DFT results

According to r2SCAN with HSE06 band edges, an Y vacancy in YCoO3 (Pnma, #62) (remark: further charges may be stable) has a full width at half maximum of the emission band at room temperature for hole capture at charge 0 of 0.28 eV.
According to r2SCAN+rVV10 with HSE06 band edges, Sb on Se's site in β-InSe (P63/mmc) has an emission FWHM at room temperature for electron capture in charge state 0 of 0.26 eV.
According to r2SCAN with HSE06 band edges, In on Cd's site in Li2CdSiS4 (Pmn21) has a full width at half maximum of the emission band at room temperature for hole capture at charge 0 of 0.53 eV.
At the r2SCAN with HSE06 band edges level, Co replacing Si in Si2ON2 (Cmc21, #36) shows a full width at half maximum of the emission band at room temperature for hole capture at charge -2 of 0.64 eV.
At the r2SCAN with HSE06 band edges level, Si on Sb's site in SbO(AsO4) (P212121) shows an emission FWHM at room temperature for electron capture in charge state 0 of 0.73 eV.
At the r2SCAN with HSE06 band edges level, a Na vacancy in pectolite (NaCa2Si3O8(OH)) (remark: further charges may be stable) shows an emission FWHM at room temperature for electron capture in charge state 0 of 0.79 eV.
At the r2SCAN with HSE06 band edges level, C replacing P in BaGe2P2 (P42mc, #105) shows an emission FWHM at room temperature for electron capture in charge state 0 of 0.35 eV.
According to r2SCAN with HSE06 band edges, B vacancy in RbBS3 (P21/c) (remark: further charges may be stable) has an emission FWHM at room temperature for electron capture in charge state 0 of 0.49 eV.
According to r2SCAN with HSE06 band edges, a Na interstitial in α-quartz SiO2 (remark: further charges may be stable) has a full width at half maximum of the emission band at room temperature for hole capture at charge 0 of 1.16 eV.
At the r2SCAN with HSE06 band edges level, Zn vacancy in AgZnPS4 (Pna21) (remark: further charges may be stable) shows an emission FWHM at room temperature for electron capture in charge state -1 of 0.48 eV.
According to r2SCAN with HSE06 band edges, a Sr vacancy in BaSr3O4 (Cmmm, #65) (4f site at (0.25, 0.25, 0.5)) (remark: further charges may be stable) has an emission FWHM at room temperature for electron capture in charge state -1 of 0.50 eV.
According to r2SCAN with HSE06 band edges, In on the Y site in hexagonal YInO3 (P63cm, #185) (4b site (1/3, 2/3, 0.04)) has an emission FWHM at room temperature for electron capture in charge state +1 of 0.58 eV.